CoPt6Al (space group P4/mmm) was studied in r2SCAN meta-GGA, where its shear modulus equals 90.1 GPa, its Young's modulus equals 241 GPa, its Poisson ratio equals 0.34, its density equals 17.8 g/cm³, its hydrostatic bulk modulus equals 246 GPa and its universal anisotropy index equals 0.31.
Within r2SCAN meta-GGA, La3MgC4 (space group C2/m) is found to have a shear modulus of 42.5 GPa, a Young's modulus of 107 GPa, a Poisson ratio of 0.26, a density of 5.68 g/cm³ and a hydrostatic bulk modulus of 72.3 GPa.
Within r2SCAN+rVV10, C26H16CuN4O4 (space group P-1) is found to have a shear modulus of 7.9 GPa, a Young's modulus of 20.8 GPa, a Poisson ratio of 0.32, a density of 1.62 g/cm³, a hydrostatic bulk modulus of 11.9 GPa and a universal anisotropy index of 29.
CaY2MgAu4 (space group R-3m) was studied in r2SCAN meta-GGA, where its shear modulus equals 22.7 GPa, its Young's modulus equals 62.4 GPa, its Poisson ratio equals 0.37, its density equals 9.84 g/cm³, its hydrostatic bulk modulus equals 82.4 GPa and its universal anisotropy index equals 0.62.
NdCo2Ge2 (space group I4/mmm) was studied in r2SCAN meta-GGA, where its shear modulus equals 72 GPa and its Young's modulus equals 178 GPa.
Ba3Sc2O5S (space group P4/mmm) was studied in r2SCAN meta-GGA, where its shear modulus equals 41.7 GPa, its Young's modulus equals 108 GPa, its Poisson ratio equals 0.30, its density equals 5.19 g/cm³, its hydrostatic bulk modulus equals 84.6 GPa and its universal anisotropy index equals 0.90.
Within r2SCAN meta-GGA, CoSbTe (space group Pmn21) is found to have a shear modulus of 71.9 GPa, a Young's modulus of 174 GPa, a Poisson ratio of 0.21, a density of 8.16 g/cm³, a hydrostatic bulk modulus of 99.9 GPa and a universal anisotropy index of 0.34. In the lab, CoSbTe (marcasite type, Pnnm) shows a density of 8.11 g/cm³ (298 K, X-ray density).
Within r2SCAN meta-GGA, Sr3CaHf4O12 (space group Pm) is found to have a shear modulus of 97 GPa and a Young's modulus of 243 GPa.